First-principles data

r2SCAN meta-GGA predicts that L12 Pd3Pt in Pm-3m has an energy above the ground-state hull of 4 meV per atom, a crystal binding energy relative to isolated atoms of 4.52 eV per atom, an electronic density of states at the Fermi level N(EF) of 1.35 per eV per atom, a γ_band of 12.72 mJ/(mol K²), a D_calc of 14.22 g/cm³ and a formation energy per atom including spin-orbit coupling of -0.028 eV per atom.
r2SCAN meta-GGA predicts that monoclinic Ru2Si in Cm has an energy above the ground-state hull of 94 meV per atom, a crystal binding energy relative to isolated atoms of 6.10 eV per atom, an electronic density of states at the Fermi level N(EF) of 0.65 per eV per atom, a γ_band of 4.56 mJ/(mol K²) and a D_calc of 9.63 g/cm³. Experimentally, Ru2Si (Pnma) has a density of 9.749 g/cm³ (X-ray).
r2SCAN meta-GGA gives monoclinic Na2SrMg(PO4)2 in C2/c a heat capacity Cv at 50 K of 42 J/(mol K), a heat capacity Cv at 100 K of 116 J/(mol K), a heat capacity Cv at 200 K of 200 J/(mol K), a heat capacity Cv at 298 K of 246 J/(mol K), a heat capacity Cv at 600 K of 309 J/(mol K) and a heat capacity Cv at 1000 K of 333 J/(mol K).
PBEsol+DMFT predicts that FePd2Se2 in Ibam (-1.6% uniaxial strain along [010]) has a Sommerfeld coefficient γ of 8.405 mJ/(mol K²).
PBEsol+DMFT predicts that the (10-10) surface of Ti6CoS2 in P-62m (5.8 Å film) has a Sommerfeld coefficient γ of 32.130 mJ/(mol K²).
r2SCAN meta-GGA predicts that Rh3Sb in Pm-3m has an energy above the ground-state hull of 9 meV per atom, a crystal binding energy relative to isolated atoms of 4.99 eV per atom, an electronic density of states at the Fermi level N(EF) of 0.38 per eV per atom, a γ_band of 3.60 mJ/(mol K²), a D_calc of 11.81 g/cm³ and a formation energy per atom including spin-orbit coupling of -0.264 eV per atom.
PBEsol+DMFT predicts that orthorhombic CV2 has a Sommerfeld coefficient γ of 4.614 mJ/(mol K²). In experiments on VC0.5 (alloy, orthorhombic, Pbcn), the Sommerfeld coefficient is 2.27 mJ/(mol K²).
r2SCAN meta-GGA gives tetragonal Ru2HfSn in P4/mmm an energy above the ground-state hull of 67 meV per atom, a crystal binding energy relative to isolated atoms of 6.17 eV per atom, an electronic density of states at the Fermi level N(EF) of 0.05 per eV per atom, a γ_band of 0.48 mJ/(mol K²), a D_calc of 12.62 g/cm³ and a formation energy per atom including spin-orbit coupling of -0.618 eV per atom.
r²SCAN+rVV10 predicts that tetragonal K8CaTe6 in I-42m has an energy above the ground-state hull of 11 meV per atom, a crystal binding energy relative to isolated atoms of 2.90 eV per atom, an electronic density of states at the Fermi level N(EF) of 0.28 per eV per atom, a γ_band of 9.8 mJ/(mol K²), a D_calc of 3.40 g/cm³ and a formation energy per atom including spin-orbit coupling of -1.249 eV per atom.
PBEsol+DMFT predicts that cubic CoN in F-43m (under an applied pressure of 6 GPa) has a Sommerfeld coefficient γ of 4.870 mJ/(mol K²).
r²SCAN+rVV10 predicts that hexagonal Ba3Sb2P in P-62m has a heat capacity Cv at 50 K of 81.0 J/(mol K), a heat capacity Cv at 100 K of 122.4 J/(mol K), a heat capacity Cv at 200 K of 141.0 J/(mol K), a heat capacity Cv at 298 K of 145.8 J/(mol K), a heat capacity Cv at 600 K of 148.8 J/(mol K) and a heat capacity Cv at 1000 K of 149.4 J/(mol K).
r2SCAN meta-GGA predicts that tetragonal ScHfPd2 in P4/mmm has an energy above the ground-state hull of 45 meV per atom, a crystal binding energy relative to isolated atoms of 5.40 eV per atom, an electronic density of states at the Fermi level N(EF) of 0.79 per eV per atom, a γ_band of 7.44 mJ/(mol K²), a D_calc of 10.05 g/cm³ and a formation energy per atom including spin-orbit coupling of -0.753 eV per atom.
PBEsol+DMFT predicts that NbPt2Ge3 in Pm has a Sommerfeld coefficient γ of 6.564 mJ/(mol K²).
r2SCAN meta-GGA predicts that tetragonal Zr4NbNi4P4 in I4/m has an energy above the ground-state hull of 42 meV per atom, a crystal binding energy relative to isolated atoms of 5.85 eV per atom, an electronic density of states at the Fermi level N(EF) of 0.66 per eV per atom, a γ_band of 20.2 mJ/(mol K²) and a D_calc of 7.20 g/cm³.
r²SCAN+rVV10 gives TiCl4 in P21/c a heat capacity Cv at 50 K of 55.0 J/(mol K), a heat capacity Cv at 100 K of 80.5 J/(mol K), a heat capacity Cv at 200 K of 102.0 J/(mol K), a heat capacity Cv at 298 K of 112.0 J/(mol K), a heat capacity Cv at 600 K of 121.0 J/(mol K) and a heat capacity Cv at 1000 K of 123.5 J/(mol K).
PBEsol+DMFT predicts that tetragonal Ag2CoAl3 in P4/mmm has a Sommerfeld coefficient γ of 11.016 mJ/(mol K²).
r2SCAN meta-GGA predicts that hexagonal SrCo2Al9 in P6/mmm has a 50 K vibrational entropy of 17 J/(mol K), a 100 K vibrational entropy of 71 J/(mol K), a 200 K vibrational entropy of 197 J/(mol K), a 298 K vibrational entropy of 295 J/(mol K), a 600 K vibrational entropy of 490 J/(mol K) and a 1000 K vibrational entropy of 640 J/(mol K).
PBEsol+DMFT predicts that CoGe2 in I4/mcm has a Sommerfeld coefficient γ of 3.783 mJ/(mol K²).
r2SCAN meta-GGA gives tetragonal La8Ge5P in I-4 an energy above the ground-state hull of 13 meV per atom, a crystal binding energy relative to isolated atoms of 4.94 eV per atom, an electronic density of states at the Fermi level N(EF) of 0.78 per eV per atom, a γ_band of 25.6 mJ/(mol K²) and a D_calc of 6.15 g/cm³.
r2SCAN meta-GGA predicts that CuAu-ordered CuInS2 in P-4m2 has a heat capacity Cv at 50 K of 31.2 J/(mol K), a heat capacity Cv at 100 K of 57.2 J/(mol K), a heat capacity Cv at 200 K of 83.2 J/(mol K), a heat capacity Cv at 298 K of 91.6 J/(mol K), a heat capacity Cv at 600 K of 97.6 J/(mol K) and a heat capacity Cv at 1000 K of 98.8 J/(mol K).
PBEsol+DMFT gives Zr6PdSe2 in P-62m a Sommerfeld coefficient γ of 11.511 mJ/(mol K²).
r²SCAN+rVV10 predicts that AgGe2AsSe6 in C2/c has a heat capacity Cv at 50 K of 106 J/(mol K), a heat capacity Cv at 100 K of 176 J/(mol K), a heat capacity Cv at 200 K of 224 J/(mol K), a heat capacity Cv at 298 K of 237 J/(mol K), a heat capacity Cv at 600 K of 246 J/(mol K) and a heat capacity Cv at 1000 K of 248 J/(mol K).
r2SCAN meta-GGA predicts that SrMgAgAl2 in Imm2 has an energy above the ground-state hull of 22 meV per atom, a crystal binding energy relative to isolated atoms of 2.96 eV per atom, an electronic density of states at the Fermi level N(EF) of 0.45 per eV per atom, a γ_band of 5.25 mJ/(mol K²) and a D_calc of 3.89 g/cm³.
PBEsol+DMFT predicts that the (001) surface plane of monoclinic CoCu2 in P2/m (slab thickness = 12.3 Å) has a Sommerfeld coefficient γ of 40.47 mJ/(mol K²).
PBEsol+DMFT gives orthorhombic TiIrSi in Pnma (under uniaxial strain of -1% in the [001] direction) a Sommerfeld coefficient γ of 6.696 mJ/(mol K²).
r2SCAN meta-GGA predicts that Fe5RuAl6 in P2/m has an energy above the ground-state hull of 81 meV per atom, a crystal binding energy relative to isolated atoms of 4.55 eV per atom, an electronic density of states at the Fermi level N(EF) of 0.36 per eV per atom, a γ_band of 10.1 mJ/(mol K²) and a D_calc of 6.02 g/cm³.
r2SCAN meta-GGA predicts that rhombohedral NaNdS2 in R-3m has a heat capacity Cv at 50 K of 26.8 J/(mol K), a heat capacity Cv at 100 K of 62.0 J/(mol K), a heat capacity Cv at 200 K of 87.2 J/(mol K), a heat capacity Cv at 298 K of 93.6 J/(mol K), a heat capacity Cv at 600 K of 98.4 J/(mol K) and a heat capacity Cv at 1000 K of 99.2 J/(mol K).
r2SCAN meta-GGA predicts that Fe2Pd5Zn in Pbam has an energy above the ground-state hull of 3 meV per atom, a crystal binding energy relative to isolated atoms of 4.18 eV per atom, an electronic density of states at the Fermi level N(EF) of 0.39 per eV per atom, a γ_band of 7.36 mJ/(mol K²) and a D_calc of 10.39 g/cm³.
r2SCAN meta-GGA gives tetragonal Ca4GaP in P4/mmm an energy above the ground-state hull of 40 meV per atom, a crystal binding energy relative to isolated atoms of 3.16 eV per atom, an electronic density of states at the Fermi level N(EF) of 0.30 per eV per atom, a γ_band of 4.26 mJ/(mol K²) and a D_calc of 2.43 g/cm³.
r2SCAN meta-GGA gives orthorhombic BaCu5As3 in Cmcm an energy above the ground-state hull of 8 meV per atom, a crystal binding energy relative to isolated atoms of 3.71 eV per atom, an electronic density of states at the Fermi level N(EF) of 0.36 per eV per atom, a γ_band of 7.65 mJ/(mol K²) and a D_calc of 7.29 g/cm³.
r2SCAN meta-GGA gives rhombohedral Ti8C5 in R-3m an energy above the ground-state hull of 21 meV per atom, a crystal binding energy relative to isolated atoms of 6.66 eV per atom, an electronic density of states at the Fermi level N(EF) of 0.34 per eV per atom, a γ_band of 10.3 mJ/(mol K²) and a D_calc of 4.58 g/cm³.
r2SCAN meta-GGA predicts that orthorhombic NiRh5Al6 in Immm has an energy above the ground-state hull of 27 meV per atom, a crystal binding energy relative to isolated atoms of 5.51 eV per atom, an electronic density of states at the Fermi level N(EF) of 0.44 per eV per atom, a γ_band of 12.4 mJ/(mol K²) and a D_calc of 7.81 g/cm³.